| Formula | Space group | Method | Rh 4d contribution to N(EF) in states per eV per Rh atom | In 5s contribution to N(EF) in states per eV per In atom | In 5p contribution to N(EF) in states per eV per In atom | Sb 5s contribution to N(EF) in states per eV per Sb atom | Sb 5p contribution to N(EF) in states per eV per Sb atom |
|---|---|---|---|---|---|---|---|
| RhIn6Sb2 | P-62m | r²SCAN+rVV10 | 0.42 | 0.14 | 0.18 | 0.070 | 0.27 |